Calculated properties

Calculations on TaZr₃Mo₃Al in R3, rhombohedral with PBEsol+DMFT yield an electronic heat capacity coefficient γ of 18.096 mJ/(mol K²).
With r²SCAN+U, we obtain for MnPdAsO₆ in C2/c, monoclinic an isochoric heat capacity (50 K) of 12.6 J/(mol K), an isochoric heat capacity (100 K) of 47.7 J/(mol K), an isochoric heat capacity (200 K) of 116.1 J/(mol K), an isochoric heat capacity (298 K) of 158.4 J/(mol K), an isochoric heat capacity (600 K) of 204.3 J/(mol K) and an isochoric heat capacity (1000 K) of 216.9 J/(mol K).
Calculations on EuReO₄ in Cmcm, orthorhombic with r²SCAN yield an energy above hull of 0.0 meV/atom, a cohesive energy of 5.95 eV/atom, a states at Fermi level of 0.82 per eV per atom, an unenhanced Sommerfeld coefficient of 11.64 mJ/(mol K²), a density of 8.33 g/cm³ and a formation energy with spin-orbit coupling of -2.431 eV/atom.
Calculations on Y₃Pt in Cmcm, orthorhombic with r²SCAN yield an energy above hull of 37 meV/atom, a cohesive energy of 5.23 eV/atom, a states at Fermi level of 1.02 per eV per atom, an unenhanced Sommerfeld coefficient of 9.68 mJ/(mol K²), a density of 6.84 g/cm³ and a formation energy with spin-orbit coupling of -0.713 eV/atom.